DFT-r2SCAN predicts that MoO2 (Pnma) has a cell volume of 130.1 Å³ and a number of atoms in the cell of 12.